| crystal | symmetry | system | method | remark | result |
|---|---|---|---|---|---|
| tetragonal NbMoPt<sub>6</sub> | No. 123 | -0.5% (001) biaxial strain | PBEsol+DMFT | - | electronic specific-heat coefficient γ 42.360 mJ/(mol K²) |
| CoRhIr4 | Pmmn | - | DFT (r2SCAN) | - | E_above_hull 21 meV/atom; cohesive energy 6.44 eV per atom; D(E<sub>F</sub>) 0.84 per eV per atom; bare Sommerfeld coefficient 11.94 mJ/(mol K²); crystallographic density D<sub>x</sub> 18.88 g/cm^3; DFT+SOC formation energy -0.006 eV per atom |
| trigonal Sc<sub>3</sub>As<sub>2</sub>P | No. 164 | - | DFT (r2SCAN) | - | E_above_hull 3 meV/atom; cohesive energy 5.16 eV per atom; D(E<sub>F</sub>) 0.11 per eV per atom; bare Sommerfeld coefficient 1.56 mJ/(mol K²); crystallographic density D<sub>x</sub> 4.38 g/cm^3 |
| trigonal Cs<sub>2</sub>Sn(NH<sub>2</sub>)<sub>6</sub> | No. 147 | - | r2SCAN+rVV10 | - | constant-volume heat capacity at 50 K 67 J/(mol K); constant-volume heat capacity at 100 K 124 J/(mol K); constant-volume heat capacity at 200 K 218 J/(mol K); constant-volume heat capacity at 298 K 279 J/(mol K); constant-volume heat capacity at 600 K 361 J/(mol K); constant-volume heat capacity at 1000 K 414 J/(mol K) |
| Zr4InC2Se | P-6m2 | - | DFT (r2SCAN) | - | E_above_hull 3 meV/atom; cohesive energy 6.47 eV per atom; D(E<sub>F</sub>) 0.18 per eV per atom; bare Sommerfeld coefficient 3.44 mJ/(mol K²); crystallographic density D<sub>x</sub> 6.92 g/cm^3 |
| Pd2Au3In3 | P-62m | - | DFT (r2SCAN) | - | E_above_hull 14 meV/atom; cohesive energy 3.57 eV per atom; D(E<sub>F</sub>) 0.20 per eV per atom; bare Sommerfeld coefficient 3.84 mJ/(mol K²); crystallographic density D<sub>x</sub> 12.93 g/cm^3; DFT+SOC formation energy -0.361 eV per atom |
| perovskite lanthanum scandate (LaScO3) | - | - | DFT (r2SCAN) | - | vibrational contribution to the entropy at 50 K 7.0 J/(mol K); vibrational contribution to the entropy at 100 K 26.5 J/(mol K); vibrational contribution to the entropy at 200 K 70.0 J/(mol K); vibrational contribution to the entropy at 298 K 107.0 J/(mol K); vibrational contribution to the entropy at 600 K 185.0 J/(mol K); vibrational contribution to the entropy at 1000 K 246.0 J/(mol K) |
| orthorhombic Ni<sub>5</sub>VO<sub>4</sub>(BO<sub>3</sub>)<sub>2</sub> | No. 26 | - | r2SCAN+U | - | E_above_hull 24 meV/atom; D(E<sub>F</sub>) 0.16 per eV per atom; bare Sommerfeld coefficient 6.8 mJ/(mol K²); crystallographic density D<sub>x</sub> 5.22 g/cm^3 |
| hexagonal Hf<sub>4</sub>ZnGaN<sub>2</sub> | No. 187 | - | DFT (r2SCAN) | - | E_above_hull 77 meV/atom; cohesive energy 6.05 eV per atom; D(E<sub>F</sub>) 0.28 per eV per atom; bare Sommerfeld coefficient 5.36 mJ/(mol K²); crystallographic density D<sub>x</sub> 11.8 g/cm^3; DFT+SOC formation energy -1.132 eV per atom |
| cubic Ti<sub>3</sub>Pt | No. 223 | - | PBEsol+DMFT | - | electronic specific-heat coefficient γ 16.264 mJ/(mol K²) |
| monoclinic La<sub>8</sub>IrPd<sub>2</sub> | No. 12 | - | DFT (r2SCAN) | - | E_above_hull 35 meV/atom; cohesive energy 4.73 eV per atom; D(E<sub>F</sub>) 0.90 per eV per atom; bare Sommerfeld coefficient 23.4 mJ/(mol K²); crystallographic density D<sub>x</sub> 6.96 g/cm^3; DFT+SOC formation energy -0.475 eV per atom |
| monoclinic Ta<sub>3</sub>Sb<sub>4</sub> | No. 12 | - | PET-MAD, harmonic, on a structure that the potential relaxed and DFT didn't | - | first phononic band gap edge ratio from a machine-learned interatomic potential (upper/lower, 1 when there is no gap) 1; zero-point energy from a machine-learned potential 24.5 meV/atom; MLIP vibrational entropy S<sub>vib</sub> at 298 K 268.1 J/(mol K) |
| tetragonal Ba<sub>2</sub>Ta<sub>5</sub>O<sub>9</sub> | No. 123 | - | DFT (r2SCAN) | - | E_above_hull 15 meV/atom; cohesive energy 7.17 eV per atom; D(E<sub>F</sub>) 0.13 per eV per atom; bare Sommerfeld coefficient 4.8 mJ/(mol K²); crystallographic density D<sub>x</sub> 10.35 g/cm^3; DFT+SOC formation energy -2.828 eV per atom |
| monoclinic RbCm<sub>2</sub>F<sub>8</sub> | No. 12 | - | DFT (r2SCAN) | - | E_above_hull 0.0 meV/atom; cohesive energy 5.14 eV per atom; D(E<sub>F</sub>) 0.62 per eV per atom; bare Sommerfeld coefficient 1.76 ×10⁻⁴ k_B/K per atom; crystallographic density D<sub>x</sub> 7.17 g/cm^3; net magnetisation 13 μB per formula unit |
| trigonal Ni<sub>2</sub>Cu<sub>2</sub>In<sub>5</sub>Bi | No. 156 | - | PBEsol+DMFT | - | electronic specific-heat coefficient γ 9.35 mJ/(mol K²) |
| hexagonal LaPd<sub>3</sub>Pt<sub>2</sub> | No. 191 | - | DFT (r2SCAN) | - | E_above_hull 45 meV/atom; cohesive energy 5.27 eV per atom; D(E<sub>F</sub>) 0.79 per eV per atom; bare Sommerfeld coefficient 11.10 mJ/(mol K²); crystallographic density D<sub>x</sub> 12.64 g/cm^3; DFT+SOC formation energy -0.654 eV per atom |
| Ba2ScSnO6 | Fm-3m | - | PET-OMAD-S (machine-learned potential) | - | lowest optical-branch frequency at the BZ center (negative for an imaginary mode) 75.58 cm^-1; mean coefficient of linear thermal expansion at room temperature 11.17 ppm/°C; Gruneisen gamma at room temperature 1.791; isobaric heat capacity at room temperature 216.8 J/(mol K); absolute entropy at 298.15 K 260.1 J/(mol K) |
| tetragonal MnAgZn<sub>2</sub> | No. 123 | - | DFT (r2SCAN) | - | E_above_hull 25 meV/atom; cohesive energy 2.32 eV per atom; D(E<sub>F</sub>) 0.36 per eV per atom; bare Sommerfeld coefficient 3.40 mJ/(mol K²); crystallographic density D<sub>x</sub> 8.14 g/cm^3 |
| hexagonal SrZnSi | No. 194 | - | ab initio molecular dynamics (r2SCAN+rVV10, at a learned potential's melting point) | - | enthalpy of fusion from ab initio molecular dynamics 98.7 kJ/mol; volume change on melting 8.5 %; volume per atom of the crystalline phase at the predicted melting temperature (DFT-MD) 25.14 Å³ per atom; ρ<sub>liq</sub> at the calculated T<sub>m</sub> (AIMD) 3.68 g/cm^3; mean self-diffusion coefficient D of the liquid at the calculated melting temperature from ab initio molecular dynamics 2.4 10⁻⁵ cm²/s; DFT-MD melt DOS(E<sub>F</sub>) at the computed melting point 0.42 per eV and atom |
| tetragonal Hf<sub>2</sub>Ni<sub>9</sub>Sn | No. 123 | double counting: fixed, bands: pbesol, kelvin: 600 | PBEsol+DMFT at 600 K with a fixed double counting | - | DMFT magnetic-ion character of the band-edge states (lesser of the two edge values, 0 if there is no gap or a broad band defines it) 0.00 %; electronic heat capacity coefficient by DMFT 5 mJ/(mol K²) |
| orthorhombic NiRhO<sub>2</sub> | No. 47 | - | r2SCAN+U | - | E_above_hull 176 meV/atom; D(E<sub>F</sub>) 0.44 per eV per atom; bare Sommerfeld coefficient 4.12 mJ/(mol K²); crystallographic density D<sub>x</sub> 7.46 g/cm^3 |
| amorphous Ta<sub>0.61</sub>Ti<sub>0.26</sub>La<sub>0.13</sub>O<sub>2.24</sub> | - | - | r2SCAN+rVV10 | a learned potential made the glass | vibrational entropy at room temperature 2.44 k_B per atom; E<sub>ZPE</sub> 70.7 meV/atom |
| rhombohedral ordered Ba<sub>0.25</sub>Sr<sub>0.75</sub>Si<sub>2</sub> | No. 155 | - | PET-OMAD-S (machine-learned potential) | - | mean coefficient of linear thermal expansion at room temperature 10.62 ppm/°C; Gruneisen gamma at room temperature 1.123; isobaric heat capacity at room temperature 68.43 J/(mol K); absolute entropy at 298.15 K 91.05 J/(mol K) |
| orthorhombic Sc<sub>4</sub>IrGe<sub>8</sub> | No. 25 | - | DFT (r2SCAN) | - | E_above_hull 109 meV/atom; cohesive energy 4.72 eV per atom; D(E<sub>F</sub>) 0.36 per eV per atom; bare Sommerfeld coefficient 11.2 mJ/(mol K²); crystallographic density D<sub>x</sub> 6.64 g/cm^3; DFT+SOC formation energy -0.541 eV per atom |